Compound & Space group & Case & Theory & Density of states within about 0.2 eV of the Fermi level [states/eV per atom] \\
\hline
eta-AuSn$_{4}$ & Ccce & uniaxial strain ∥ [010]: +3%, transverse dimensions constant & DFT-LDA & 0.441 \\
Ni$_{4}$Au$_{2}$Si$_{7}$ & - & (001)-cut slab, thickness ≈ 8 Å & HSE06 hybrid DFT & 0.349 \\